First-principles data

With DFT (r2SCAN), we obtain for Mg7Ag2 (C2/m) a magnetic moment of 0.00 μB/atom. Calculations on Sc$_6$WO$_{12}$ (No. 148) (at 3 GPa) with AK13 yield a hole mass (harmonic mean over directions) of 1.394 m_e. With MACE-MPA-0 (machine-learned potential), we obtain for Ta4Cr (R-3m) (remark: without LO-TO splitting) a highest zone-center phonon of 210 cm-1. Calculations on Bi$_2$InCrO$_6$ (No. 14) with r2SCAN+U yield an other spins edge below the valence band top of 0.59 eV and an other spins edge above the conduction band bottom of 0.42 eV. With DFT (PBEsol), we obtain for ordered Rb$_{0.6}$K$_{0.4}$I (No. 71) a volume of 44.5 Å³/atom. Calculations on the GdPdSb (10-10) surface (No. 186) (7.9 Å film) with DFT (r2SCAN) yield a largest spin moment on one atom of 7.104 μB. With HSE03, we obtain for a film with its surfaces parallel to the (110) planes of MnBiO$_4$ (about 8 Å thick (on the ordered crystal's own axes)) a largest spin moment on one atom of 2.363 μB. Calculations on C$_{11}$H$_8$Br$_3$HgN$_3$O (No. 12) with r2SCAN+rVV10 shifted to the HSE06 gap yield a refractive index at 589 nm (along b) of 1.69, a refractive index at 589 nm (at 7° from a) of 2.10 and a refractive index at 589 nm (nearly perpendicular to the ab plane) of 2.17.